Simulation summary

DEVSIM, from AMSET on HSE06's bands run on ordered Ga0.2Al0.8Sb (R3m, #160), carriers: electrons, level: amset-hse06, length: 16, thickness: 5, oxide: 1, gates: 2, supply: 0.7, off: -8 finished: on-current of the n-type transistor = 1502 μA/μm
r2SCAN+rVV10 run on HgCd2Se3 (Cc) finished: mean electron effective mass = 0.06 electron masses
r2SCAN run on Pr2W2O9 (P21/c, #14) finished: nearest neighbours (W–O) = 1.79 Å, nearest neighbours (Pr–O) = 2.38 Å
HSE06 run on RbGaPH (P3m1, #156) finished: calculated band gap = 2.55 eV
r2SCAN run on Sr3LaMg4 (P4/mmm) finished: shear modulus = 14 GPa, Young's modulus = 35 GPa
r2SCAN+rVV10 run on Be5PoTe4 (R3m, #160) finished: bulk modulus = 59 GPa
PET-OMat-S (machine-learned potential) run on Cu2SnSiP4 (I-4, #82) finished: shear modulus (Hill average) = 22.44 GPa, Young's modulus (Hill average) = 61.56 GPa, elastic constant C11 = 94.41 GPa, elastic constant C12 = 76.18 GPa, elastic constant C13 = 67.97 GPa, elastic constant C33 = 106.5 GPa
GFN1-xTB (tight binding) run on cobalt monosilicide (Pnma, #62), under biaxial strain of +1.2% in the (001) plane (remark: doubtful: it relaxed to a cell whose proportions differ from the given one's by over 8%) finished: volume = 12.7 Å³ per atom
PBEsol run on BaPt2CuGa4 (R-3m, #166), neutral oxygen interstitial defect, 32-site supercell, all Δμ = 0 relative to the elemental phases finished: formation energy = -3.48 eV
r2SCAN run on YZrSi (P4/nmm, #129) finished: interband ε2 (3 eV) = 14, interband ε2 (5 eV) = 7.1
r2SCAN run on CaY2RhO6 (P21/c) finished: energy above hull = 82 meV/atom, cohesive energy = 6.09 eV/atom, density = 5.52 g/cm³
r2SCAN run on Cu4Zn3 (R-3) finished: states at the Fermi level per eV per atom of its element (Cu 3d) = 0.078, states at the Fermi level per eV per atom of its element (Zn 3d) = 0.007
r2SCAN run on LaZnAs (P63/mmc, #194) finished: density = 6.865 g/cm³, mean distance to the nearest neighbour = 2.715 Å, lattice constant a = 4.215 Å, lattice constant c = 8.779 Å, mean distance from the Zn site to its 3 nearest neighbours = 2.433 Å
r2SCAN run on CaPdPt2B (P4/mmm, #123) finished: permittivity at 633 nm (ε1) = 6.5, permittivity at 633 nm (ε2) = 21
r2SCAN and HSE06 run on Sr2InTiS5 (Cmc21, #36) finished: largest shear thickness coupling k2 = 1.5 %, largest clamped film e31f = 0.10 C/m², largest harvesting figure = 0.07 GPa
LDA run on Y8Ru2CoNi (P422, #89) finished: density of states within about 0.4 eV of the Fermi level = 1.064 states/eV per atom, energy of mixing from Y4RuCo and Y4RuNi in the I422 structure = -0.519 meV/atom
rev-vdW-DF2 run on Bi4TeSeS (P21/m, #11) finished: formation energy = -0.26 eV per atom
r2SCAN+rVV10 run on BaYAgTe2Se (Cmcm, #63) finished: electron density of states mass = 0.57 m_e, effective density of conduction states at 300 K = 1.1e+19 per cm³, distance to the next conduction band = 0.33 eV, hole mass = 0.50 m_e, hole density of states mass = 0.56 m_e, effective density of valence states at 300 K = 1e+19 per cm³
r2SCAN+rVV10 run on GdOI (P4/nmm, #129) finished: sizes of spin moments (with spin-orbit coupling, Gd) = 6.83 μB
rVV10 run on VSiTe (P4/nmm, #129) finished: bulk modulus = 58 GPa
r2SCAN run on CaRh2Sb2 (P4/nmm, #129) finished: plasma frequency = 3.95 eV, rms Fermi velocity = 5.00 ×10⁵ m/s, resistivity times mean free path = 16.5 ×10⁻¹⁶ Ω m², lowest plasma frequency = 2.50 eV, highest plasma frequency = 4.50 eV, resistivity times mean free path along best axis = 12.3 ×10⁻¹⁶ Ω m²
r2SCAN run on CuGa5Se8 (P-42m, #111) finished: highest phonon frequency = 286 cm-1, mean phonon frequency = 158 cm-1, Debye temperature of the mean phonon frequency = 303 K, widest phonon gap = 8 cm-1, zero point energy = 29.4 meV/atom, isochoric specific heat at 298 K = 0.316 J/(g K)
r2SCAN run on MnNi4 (Immm, #71) finished: magnetisation = 1.37 T, spin polarisation at Fermi level = -57 % [expt.: Ni0.8Mn0.2 (alloy): saturation moment per atom 0.43 μB (96 K, at elevated temperature, not extrapolated to 0 K, magnetization)]
r2SCAN run on Sc4Co2Ag (R-3m, #166) finished: states at the Fermi level per eV per atom of its element (Sc 3d) = 0.59, states at the Fermi level per eV per atom of its element (Co 3d) = 0.26, states at the Fermi level per eV per atom of its element (Ag 4d) = 0.052